Calculated properties

| Formula | Theory | Remark | Result |
|---|---|---|---|
| Zn$_{2}$SnO$_{4}$ (100) [spinel (110)] on top of SiB$_{3}$ (010) | r²SCAN+rVV10 | - | work of separation 3.40 J/m²; shortest distance across 1.49 Å; interface dipole -1.08 eV |
| Ti$_{3}$Al (10$\bar{1}$0) on top of BaGeO$_{3}$ (001) | r²SCAN+rVV10 | this method failed a lab check: work of separation | work of separation 1.90 J/m² |
| SrF$_{2}$ (111) on top of RbDyO$_{2}$ (0001) | r²SCAN+rVV10 | - | work of separation 0.154 J/m²; shortest distance across 3.06 Å; interface dipole 0.215 eV |
| Sb$_{2}$S$_{3}$ (100) on top of Cs$_{2}$O (0001) | r²SCAN+rVV10 | - | work of separation 0.331 J/m²; shortest distance across 3.52 Å; interface dipole 2.22 eV |
| TiSi (210) on top of Lu$_{2}$Ti$_{2}$O$_{7}$ (100) | r²SCAN+rVV10 | this method failed a lab check: work of separation | work of separation 1.19 J/m² |
| NbAs$_{2}$ (20$\bar{1}$) on top of Ru (10$\bar{1}$0) | r²SCAN+rVV10 | - | work of separation 3.91 J/m²; shortest distance across 2.37 Å; contact potential 0.26 eV |
| RbPrSe$_{2}$ (0001) on top of CaI$_{2}$ (0001) | r²SCAN+rVV10 | - | work of separation 0.149 J/m²; shortest distance across 3.82 Å; interface dipole -0.503 eV |
| P63/mmc Ti2AlN(0001) on C2/m As2Te3(100) | r²SCAN+rVV10 | this method failed a lab check: work of separation | work of separation 3.11 J/m² |
| Cmce BaSiN2(010) on F-43m BP(110) | r²SCAN+rVV10 | - | work of separation 0.692 J/m²; shortest distance across 3.40 Å; interface dipole -2.98 eV |
| Au (111) on top of Te$_{3}$SeO$_{8}$ (001) | r²SCAN+rVV10 | this method failed a lab check: work of separation | work of separation 0.396 J/m² |
| TaN (10$\bar{1}$0) (P$\bar{6}$m2) on top of ScNiBi (100) | r²SCAN+rVV10 | this method failed a lab check: work of separation | work of separation 1.84 J/m² |
| KBr (100) on top of AlGaN$_{2}$ (010) [wurtzite (10-10)] | r²SCAN+rVV10 | - | work of separation 0.434 J/m²; shortest distance across 2.68 Å; interface dipole -1.67 eV |
| Pd(111) on BaF2(111) (fluorite structure) | r²SCAN+rVV10 | this method failed a lab check: a work of adhesion's change between two substrates | work of separation 0.64 J/m²; work of adhesion (at most twice the metal's surface energy) 0.64 J/m²; contact angle 131 degrees |
| R-3m Ba3As2O8(0001) on Fd-3m ZnGa2O4(111) | r²SCAN+rVV10 | - | work of separation 1.97 J/m²; shortest distance across 1.92 Å; interface dipole -2.10 eV |
| ZrSi$_{2}$ (010) on top of hexagonal YSi$_{2}$ (10$\bar{1}$1) | r²SCAN+rVV10 | - | work of separation 2.42 J/m²; shortest distance across 2.37 Å; contact potential 0.21 eV |
| CdZnTe$_{2}$ (001) [zincblende (100)] on top of ThOSe (001) | r²SCAN+rVV10 | - | work of separation 0.26 J/m²; shortest distance across 2.68 Å; interface dipole 0.32 eV |